Calculated properties

Calculations on Nb4Te5S3 [Cm] with optB88-vdW yield a computed band-gap energy of 0.0 eV.

Calculations on Y3CuSiSe7 [P63] with r²SCAN yield an EFG Vzz (Y) of -5.01 ×10²¹ V/m², an electric field gradient asymmetry η at the yttrium nucleus of 0.69, an EFG Vzz (Cu) of 8.00 ×10²¹ V/m², an electric field gradient asymmetry η at the copper nucleus of 0.00, a Cu quadrupolar coupling constant CQ (absolute value) of 42.6 MHz and a max. NQR freq. (Cu) of 21.3 MHz.